DFT results

We ran r2SCAN meta-GGA on cubic ScTiNiIr in F-43m and found that its DOS at EF with SOC is 0.60 per eV per atom and its cohesive energy including spin-orbit coupling is 5.62 eV atom⁻¹. When Sc2HfZr4 in R3m is calculated with r2SCAN meta-GGA, the DOS at EF with SOC is 0.98 per eV per atom and the cohesive energy including spin-orbit coupling is 5.17 eV atom⁻¹. We ran r2SCAN meta-GGA on monoclinic Ba3Au2Sn2 in C2/m and found that its DOS at EF with SOC is 0.55 per eV per atom. When orthorhombic ordered Hg0.75Cd0.25Te in Pmn2_1 is calculated with r2SCAN+rVV10, the DOS at EF with SOC is 0.00 per eV per atom. When cubic AuSnTe in P2_13 is calculated with r2SCAN+rVV10, the DOS at EF with SOC is 0.35 per eV per atom. We ran r2SCAN meta-GGA on MnPd5Sb in P4/mmm and found that its DOS at EF with SOC is 0.27 per eV per atom. We ran r2SCAN meta-GGA on monoclinic RbAu2Tl2 in C2/m and found that its DOS at EF with SOC is 0.38 per eV per atom. When monoclinic TlAuNpTe3 in P2_1/m is calculated with r2SCAN+rVV10, the DOS at EF with SOC is 0.35 per eV per atom. When Ba2Au2Al6Ge3 in I4mm is calculated with r2SCAN meta-GGA, the DOS at EF with SOC is 0.24 per eV per atom. When rhombohedral Cs4NaNp3Se8 in R-3m is calculated with r2SCAN+rVV10, the DOS at EF with SOC is 0.35 per eV per atom. When trigonal Pt2In3 in P-3m1 is calculated with r2SCAN meta-GGA, the DOS at EF with SOC is 0.20 per eV per atom. When tetragonal Mn3Pd12Au in P4/mmm is calculated with r2SCAN meta-GGA, the DOS at EF with SOC is 0.88 per eV per atom.